r²SCAN gives LaRh5Sb2 (Immm, No. 71) a free-carrier plasma frequency of 3.52 eV, a v_F,rms of 3.62 ×10⁵ m/s, an electrical resistivity times electron MFP of 15.8 ×10⁻¹⁶ Ω m², a lowest Drude plasma frequency of 3.14 eV, a largest principal value of ω_p of 4.10 eV and a ρλ product along the best axis of 12.4 ×10⁻¹⁶ Ω m².
r²SCAN gives RhAu5Zn8 (I-4, No. 82) a free-carrier plasma frequency of 6.12 eV, a v_F,rms of 8.69 ×10⁵ m/s, an electrical resistivity times electron MFP of 12.2 ×10⁻¹⁶ Ω m², a lowest Drude plasma frequency of 5.92 eV, a largest principal value of ω_p of 6.22 eV and a ρλ product along the best axis of 11.8 ×10⁻¹⁶ Ω m².
r²SCAN predicts that Mn6CoRh (P4/mmm, No. 123) has a free-carrier plasma frequency of 3.08 eV, a v_F,rms of 3.21 ×10⁵ m/s, an electrical resistivity times electron MFP of 18.2 ×10⁻¹⁶ Ω m², a lowest Drude plasma frequency of 3.00 eV, a largest principal value of ω_p of 3.23 eV and a ρλ product along the best axis of 17.8 ×10⁻¹⁶ Ω m².
r²SCAN gives TiPdAuAl (F-43m, No. 216) a free-carrier plasma frequency of 4.53 eV, a v_F,rms of 4.77 ×10⁵ m/s and an electrical resistivity times electron MFP of 11.8 ×10⁻¹⁶ Ω m².
r²SCAN predicts that Mn4Co3Ni (P4/mmm, No. 123) has a free-carrier plasma frequency of 4.01 eV, a v_F,rms of 3.40 ×10⁵ m/s, an electrical resistivity times electron MFP of 12.5 ×10⁻¹⁶ Ω m², a lowest Drude plasma frequency of 3.95 eV, a largest principal value of ω_p of 4.05 eV and a ρλ product along the best axis of 11.6 ×10⁻¹⁶ Ω m².
r²SCAN predicts that La4Ir7Ge6 (Im-3m) has a free-carrier plasma frequency of 2.48 eV, a v_F,rms of 3.03 ×10⁵ m/s and an electrical resistivity times electron MFP of 28.2 ×10⁻¹⁶ Ω m².
r²SCAN predicts that MgZr5Ir6 (Immm, No. 71) has a free-carrier plasma frequency of 4.54 eV, a v_F,rms of 4.74 ×10⁵ m/s, an electrical resistivity times electron MFP of 12.9 ×10⁻¹⁶ Ω m², a lowest Drude plasma frequency of 3.28 eV, a largest principal value of ω_p of 6.27 eV and a ρλ product along the best axis of 6.75 ×10⁻¹⁶ Ω m².
r²SCAN+rVV10 gives NbNiTe2 (P21/c, No. 14) a free-carrier plasma frequency of 1.79 eV, a v_F,rms of 2.62 ×10⁵ m/s, an electrical resistivity times electron MFP of 43.2 ×10⁻¹⁶ Ω m², a lowest Drude plasma frequency of 1.17 eV, a largest principal value of ω_p of 2.56 eV and a ρλ product along the best axis of 23.3 ×10⁻¹⁶ Ω m².
r²SCAN predicts that NpRh3H (Pm-3m) has a free-carrier plasma frequency of 4.73 eV, a v_F,rms of 3.72 ×10⁵ m/s and an electrical resistivity times electron MFP of 8.95 ×10⁻¹⁶ Ω m².
r²SCAN gives Pd4Pt4Al (I4/mmm, No. 139) a free-carrier plasma frequency of 5.86 eV, a v_F,rms of 4.20 ×10⁵ m/s, an electrical resistivity times electron MFP of 7.23 ×10⁻¹⁶ Ω m², a lowest Drude plasma frequency of 5.55 eV, a largest principal value of ω_p of 6.44 eV and a ρλ product along the best axis of 6.29 ×10⁻¹⁶ Ω m².
r²SCAN predicts that PtAlSn (F-43m, No. 216) has a free-carrier plasma frequency of 7.29 eV, a v_F,rms of 11.1 ×10⁵ m/s and an electrical resistivity times electron MFP of 10.7 ×10⁻¹⁶ Ω m².
r²SCAN gives Ca2AgGe2Si (Fmmm, No. 69) a free-carrier plasma frequency of 1.94 eV, a v_F,rms of 4.58 ×10⁵ m/s, an electrical resistivity times electron MFP of 62.9 ×10⁻¹⁶ Ω m², a lowest Drude plasma frequency of 1.54 eV, a largest principal value of ω_p of 2.27 eV and a ρλ product along the best axis of 47.5 ×10⁻¹⁶ Ω m².